At the r2SCAN meta-GGA level, SrAu₈Zn₄ [I4/mmm] shows a permittivity at 633 nm (ε1) of -20 and a permittivity at 633 nm (ε2) of 15.
At the HSE06 hybrid DFT level, a (010)-oriented surface of BaCu₂SnSe₄ [Ama2] (Se-terminated, with Sn beneath, from the bulk band edges) shows a surface ionization energy of 5.83 eV.
According to HSE06 hybrid DFT, Al diffusing interstitially in bixbyite Y₂O₃ (q = +3) has a migration barrier (in all three dimensions) of 2.02 eV.
At the r2SCAN meta-GGA level, Sr₃Au₉In₂ [Immm] shows a volume of 22.9 Å³/atom.
According to GGA-PBEsol, CuHfAs2 [R-3m] has a lowest optical phonon at the zone centre (negative if imaginary) of 27.80 cm⁻¹.
According to r2SCAN meta-GGA, La₄Rh₇Bi₆ [Im3̄m] has an interband ε2 (0.5 eV) of 78, an interband ε2 (0.75 eV) of 51, an interband ε2 (1 eV) of 26, an interband ε2 (1.25 eV) of 27, an interband ε2 (1.5 eV) of 22 and an interband ε2 (2 eV) of 15.
At the HSE06 hybrid DFT level, a (010)-oriented surface of BaCu₂Te₂ [Pnma] (6.6 Å film) shows a calculated smallest direct gap of 1.713 eV.
According to r2SCAN meta-GGA, Ta₃N₅ [Cmcm] has a bulk modulus of 259 GPa.
At the r2SCAN meta-GGA level, Cu3(PO4)2 [P-1] shows a bulk modulus of 76 GPa.
According to r2SCAN meta-GGA, P2O5 [P41212] has a mean Bader charge (P) of 3.89 e and a mean Bader charge (O) of -1.56 e.
According to r2SCAN meta-GGA, Ag2MgF8 [P21/c] (at 300 K) has a lattice thermal conductivity of 2.1 W/(m K), an isotopically pure lattice thermal conductivity of 2.1 W/(m K), a lattice thermal conductivity in 100 nm grains of 1.7 W/(m K), a lattice thermal diffusivity of 0.80 mm²/s, an isochoric heat capacity of 2.59 MJ/(m³ K) and a heat capacity weighted anharmonic linewidth percent of frequency of 3.3.
According to HSE06 hybrid DFT, La₂CoPtC [P4/mmm] (on the lattice of La2CoAuC) has a calculated band gap of 0.00 eV.
At the r2SCAN+rVV10 level, Zn3Si4O10(OH)2 [P-1] shows an energy above hull of 0.0 meV/atom, a cohesive energy of 5.40 eV/atom and a density of 3.71 g/cm³.
At the mTASK level, Ruddlesden-Popper Sr₂TiO₄ (on the r2SCAN structure) shows a calculated least direct gap of 3.18 eV.
According to r2SCAN meta-GGA, Pu₃O₄Te [P4/mmm] has a net moment of 1.75 μB/atom.
At the r2SCAN+U level, Tl₂MgCr₃F₁₂ [R3̄m] shows a mean Bader basin volume (Tl) of 34.4 Å³, a mean Bader basin volume (Mg) of 4.4 Å³, a mean Bader basin volume (Cr) of 8.1 Å³ and a mean Bader basin volume (F) of 14.7 Å³.
According to GGA-PBEsol, Ti₂SiCrC₄ [P3m1] has a density of states within about 0.2 eV of the Fermi level of 0.295 states/eV per atom, a spin polarisation near the Fermi level of 5.38 %, a shear modulus (Hill average) of 59.04 GPa, a Young's modulus (Hill average) of 160.1 GPa, an elastic constant C11 of 291.5 GPa and an elastic constant C12 of 138.4 GPa.
At the GW (G0W0 from HSE06) level, Zn₃CdSSe₂Te [Cm] shows a calculated band gap of 2.24 eV.
According to r2SCAN+rVV10, FrRbBr₂ [R3̄m] has a distance to the next valence band of 0.00 eV.
According to r2SCAN+rVV10 with HSE06 band edges, a BaTiO₃(100) [Amm2]/Al₂O₃(100) [C2/m] stack has a valence offset (film less substrate) of -0.18 eV and a conduction offset (film less substrate) of -3.31 eV.
According to r2SCAN+rVV10 and r2SCAN, HfTiS₄ [P2/m] has a hole Frohlich coupling of 1.66, a hole polaron binding of 55 meV and a mean longitudinal polar phonon of 31 meV.
According to r2SCAN meta-GGA, CuAg2Zn8 [C2/m] has an absorption of a small sphere in water (400 to 700 nm) of 9.7 μm²/μm³ and an absorption of a small sphere in water (700 to 1350 nm) of 2.2 μm²/μm³.
At the r2SCAN with HSE06 band edges level, interstitial Al in ScAlO3 perovskite [Pnma] (remark: further charges may be stable) shows an emission width at 300 K (hole capture at charge +2) of 0.74 eV.
According to r2SCAN+rVV10, Al_Ni in hexagonal perovskite BaNiO₃ (1 in 6) has a net spin moment of the cell of 1 μB and a largest spin moment on one atom of 0.072 μB.
According to r2SCAN meta-GGA, LaPt2GaAl [P4/nmm] has a states at the Fermi level per eV per atom of its element (La 5d) of 1.07, a states at the Fermi level per eV per atom of its element (La 4f) of 0.13, a states at the Fermi level per eV per atom of its element (Pt 5d) of 0.55, a states at the Fermi level per eV per atom of its element (Ga 4s) of 0.072, a states at the Fermi level per eV per atom of its element (Ga 4p) of 0.58 and a states at the Fermi level per eV per atom of its element (Al 3p) of 0.89.
According to GGA-PBEsol, Sr2PCl [R-3m] has a density of 3.454 g/cm³, a mean distance to the nearest neighbour of 3.020 Å, a lattice constant a of 4.374 Å, a lattice constant c of 21.03 Å and a mean distance from the Sr site to its 6 nearest neighbours of 3.079 Å.
According to r2SCAN+rVV10, GdPuCl₆ [C2] has a site moments (Gd) of 6.94 μB and a site moments (Pu) of -4.70 μB.
At the r2SCAN meta-GGA level, PtCu₂Zn₃ [P3̄m1] shows a plasma frequency of 7.74 eV, a rms Fermi velocity of 10.4 ×10⁵ m/s, a resistivity times mean free path of 8.82 ×10⁻¹⁶ Ω m², a lowest plasma frequency of 7.45 eV, a highest plasma frequency of 7.88 eV and a resistivity times mean free path along best axis of 8.50 ×10⁻¹⁶ Ω m².
At the r2SCAN+rVV10 level, SnMo₃₁S₆₄ [P6̄m2] shows a volume of 18.2 Å³/atom.
At the r2SCAN+D3(BJ) level, a nanosheet of VSn₂Se₆ [R3̄] (1 layer) shows a cleavage energy of 0.33 J/m2.
According to r2SCAN+rVV10, K₂HoYTe₄ [P2/m] has a distance to the next valence band of 0.00 eV.
At the r2SCAN meta-GGA level, K₂SiO₂(NH₂)₂ [P2₁/c] (remark: without LO-TO splitting) shows a top optical phonon of 3518 cm-1.